formula	space group	system	method	remark	result
BaCo2Sn2	C2/c	-	r2SCAN	-	field gradient Vzz (Ba) -4.70 ×10²¹ V/m²; field gradient's asymmetry (Ba) 0.88; quadrupole coupling size (Ba) 26.8 MHz; highest NQR line (Ba) 15.0 MHz; field gradient Vzz (Co) 2.97 ×10²¹ V/m²; field gradient's asymmetry (Co) 0.70
Ca6MgAg5	P2/m	-	r2SCAN	-	absorption of a small sphere in water (400 to 700 nm) 46 μm²/μm³; absorption of a small sphere in water (700 to 1350 nm) 7.0 μm²/μm³
monoclinic GaPSe2S2	C2	-	HSE06	-	calculated band gap 2.6 eV
triclinic Cr(C3H6O)2(SCN)2	P-1	-	r2SCAN+rVV10	-	energy above hull 218 meV/atom; cohesive energy 4.53 eV/atom; density 1.56 g/cm³
rhombohedral ZrZnBi2O6	R3	-	r2SCAN	-	energy above hull 74 meV/atom; cohesive energy 4.89 eV/atom; density 8.06 g/cm³; formation energy with spin-orbit coupling -1.924 eV/atom
a-Ti–O (33.3 at.% Ti and 66.7 at.% O)	-	electrons trapped by the film itself	HSE06	this method missed its lab check; a learned potential made the glass	standard deviation over sites of the vertical level above valence band (charge -1 to 0) 0.18 eV; standard deviation over sites of the vertical level above valence band (charge -2 to -1) 0.30 eV
InSb2S4I	C2/m	-	r2SCAN+rVV10	-	mean Bader basin volume (In) 15.1 Å³; mean Bader basin volume (Sb) 21.5 Å³; mean Bader basin volume (S) 26.3 Å³; mean Bader basin volume (I) 40.2 Å³
clinoenstatite (magnesium metasilicate)	-	-	r2SCAN	-	nearest neighbours (Si–O) 1.59 Å; nearest neighbours (Mg–O) 1.99 Å
C12H4Cl4O2	P-1	-	r2SCAN+rVV10	-	calculated band gap 0.9 eV
tetragonal V2LaB2	I4/mmm	-	HSE06	-	calculated band gap 0.0 eV
Ti3W5Co2	P4/mmm	(001) surface	r2SCAN	-	surface energy 2.5 J/m2
Hf2AuB2	Cmmm	-	r2SCAN	-	interband ε2 (3 eV) 9.7; interband ε2 (5 eV) 7.5
monoclinic Np2LiNa3Te6	C2/m	-	r2SCAN+rVV10	-	magnetisation 0.19 T
TaCu5	Cmmm	-	LDA	doubtful: it includes the strain energy of another functional's geometry	energy of formation 0.2 eV/atom
orthorhombic Pb2GeSSe2	Imm2	-	PBEsol	-	lowest optical phonon at the zone centre (negative if imaginary) -78.54 cm⁻¹
tetragonal Mo4W5	I4/mmm	under biaxial strain of -3% in the (100) plane, other dimensions fixed	EAM (force field)	-	lowest optical phonon at the zone centre (negative if imaginary) 118.0 cm⁻¹
monoclinic ZrHfB	P21/m	ordered, space group P21/m, 64% unlike pairs	vdW-DF3-opt1	doubtful: it includes the strain energy of another functional's geometry	energy relative to the P2/m order 1.275 meV/atom
bcc Ra(100)/hexagonal Mg(10-10)	-	-	r2SCAN+rVV10	-	work of separation 0.951 J/m²; shortest distance across 3.57 Å; contact potential -1.22 eV
tetragonal Zr3Si(111) surface	P42/n	-	r2SCAN+rVV10	-	work function 3.6 eV
rhombohedral Sn4Pt2Co	R-3m	-	r2SCAN	-	mean Bader charge (Co) 0.01 e; mean Bader charge (Pt) -1.25 e; mean Bader charge (Sn) 0.62 e
Ag2Au8Sn	C2/m	-	r2SCAN	-	volume 18 Å³/atom
tetragonal CdRb2CsH5	I4/mcm	H vacancy defect, 4c site (0, 0, 0)	r2SCAN with HSE06 band edges	further charges may be stable	unpaired electrons (charge +1) 0.00; unpaired electrons (charge 0) 1
hexagonal Pd2FeSc6	P-62m	-	r2SCAN	-	bulk modulus 81 GPa
tetragonal IrHf3	I-42m	-	r2SCAN+rVV10	-	spin polarisation of the current, negative for the minority spin -2 %; root-mean-square Fermi velocity 1.61 10⁵ m/s; lowest plasma frequency of any direction 1.53 eV; resistivity times mean free path 25.9 10⁻¹⁶ Ω m²; resistivity times mean free path, along the best axis 16.9 10⁻¹⁶ Ω m²; resistivity times mean free path, along the worst axis 35.4 10⁻¹⁶ Ω m²
orthorhombic Au2AgGeSe4	I222	-	r2SCAN+rVV10	-	field gradient Vzz (Ge) 1.55 ×10²¹ V/m²; field gradient's asymmetry (Ge) 0.60; quadrupole coupling size (Ge) 7.32 MHz; highest NQR line (Ge) 1.18 MHz
Fe15Ir	Pm-3m	-	r2SCAN	-	states at the Fermi level per eV per atom of its element (Fe 3d) 0.67; states at the Fermi level per eV per atom of its element (Ir 5d) 0.44
tetragonal AlGaCu2S4	I-42m	-	r2SCAN	signs depend on the cell's orientation	Pockels coefficient (r41) 0.64 pm/V; Pockels coefficient (r63) -0.16 pm/V
tetragonal Al5Co4Fe	P4/mmm	-	r2SCAN	-	log moment slope with log volume 3.18; hydrostatic bulk modulus 163 GPa
monoclinic TiCaK2S4	P2/m	-	r2SCAN	-	lowest optical phonon at the zone centre (negative if imaginary) -141.4 cm⁻¹
monoclinic V2W2S5Te3	Pm	-	OFR2	-	density of states within about 0.4 eV of the Fermi level 0.536 states/eV per atom
rhombohedral HfCaN2	R-3m	600 K	r2SCAN	-	cubic forces at classical thermal displacements percent of harmonic 17; four phonon percent of heat carrying phonons scattering 14; tunnelling percent of conductivity 5
hexagonal ZnAgSr	P-6m2	-	r2SCAN	-	field gradient Vzz (Zn) 5.71 ×10²¹ V/m²; field gradient's asymmetry (Zn) 0.00; quadrupole coupling size (Zn) 16.8 MHz; highest NQR line (Zn) 5.05 MHz